Task: estimate the r²SCAN result for Zr₄MoC₄ [I4/m, No. 87].
Answer: unit cell volume (18 atoms) 247.0 Å³

Q: What does PBE give for tausonite (SrTiO₃)?
A: The unit cell volume (5 atoms) is 61.27 Å³.

Task: estimate the r²SCAN result for NaGeIrO₄ [P4₁22, No. 91].
Answer: unit cell volume (Z = 4) 321.7 Å³ and volume per atom 11.49 Å³

Task: estimate the PET-OMat-S (machine-learned potential) result for InGaAlSb₃ [Amm2, No. 38].
Answer: unit cell volume 614.6 Å³ and number of atoms in the cell 24